Simulation summary

Q: What does r2SCAN with HSE06 band edges give for Fe_Zn in cubic ZnBe3Se4 (P-43m) (in the growth that favours it most) (remark: further charges may be stable)?
A: The formation energy with Fermi level at valence band top (charge +1) is -0.38 eV, the formation energy with Fermi level at valence band top (charge 0) is 0.45 eV, the formation energy with Fermi level at valence band top (charge -1) is 3.04 eV and the formation energy with Fermi level at valence band top (charge -2) is 7.40 eV.